First-principles data

With r²SCAN, we obtain for In1 Mn1 Y1 (P63/mmc, No. 194) a cell volume V (6 atoms) of 139.8 Å³. With HSE, we obtain for Cs3 P1 Se3 (R3m, No. 160) a volume of the conventional unit cell (hexagonal axes, 21 atoms) of 819.2 Å³. With r²SCAN, we obtain for Ba2 Co1 Cu2 O7 Y1 (Ima2, No. 46) a cell volume (52 atoms) of 722.3 Å³. Calculations on O2 Ti1 (Pnma, No. 62) with GGA-PBEsol yield a cell volume V (Z = 4) of 198.6 Å³ and a volume per atom of 16.55 Å³. Calculations on Cu3AsTe4 (I-42m) with r²SCAN yield a unit cell volume of 424.1 Å³, a number of formula units Z of 2 and a volume per atom of 26.50 Å³. With PET-OMAD-S (machine-learned potential), we obtain for Cd1 Hg1 Se3 Zn1 (Imm2, No. 44) a cell volume V (12 atoms) of 315.5 Å³. With r2SCAN+rVV10, we obtain for Cu3 Ga8 Ge4 (C2, No. 5) a unit-cell volume (Z = 2) of 500.6 Å³ and a volume per atom of 16.69 Å³. Calculations on C18H16Cl2N4Pd (P-1, No. 2) with r2SCAN+D3(BJ) yield a cell volume (Z = 1) of 419.2 Å³. Calculations on NaLiSrSiO4 (I-4) with MACE-MPA-0 (machine-learned potential) yield a volume of the conventional unit cell of 199.6 Å³, a number of formula units Z of 2 and a volume per atom of 12.48 Å³. Calculations on Al8 Sc1 Ti4 (C2/m, No. 12) with r²SCAN yield a unit-cell volume of 432.9 Å³, a number of formula units Z of 2 and a volume per atom of 16.65 Å³. With HSE, we obtain for Ag1 F6 Rb1 (R-3m, No. 166) a unit-cell volume (hexagonal axes, 24 atoms) of 411.9 Å³. With GGA-PBEsol, we obtain for Fe1 Sb1 V1 (F-43m, No. 216) a unit cell volume of 187.8 Å³, a number of formula units Z of 4 and a volume per atom of 15.65 Å³. With PBE+D3(BJ), we obtain for As1 Sb1 Se1 Te2 (R3m, No. 160) a conventional cell volume (hexagonal axes) of 412.4 Å³ and a number of formula units Z of 3. Calculations on tetragonal zircon BiVO4 with HSE yield a cell volume of 342.8 Å³ and a number of formula units Z of 4. With PET-OMat-S (machine-learned potential), we obtain for Ge1 Sn1 (P21, No. 4) a volume of the conventional unit cell of 321.2 Å³ and a number of formula units Z of 6. Calculations on Co1 Fe3 Pa2 (Cm, No. 8) with r²SCAN yield a conventional cell volume of 196.7 Å³, a number of atoms in the cell of 12 and a volume per atom of 16.39 Å³.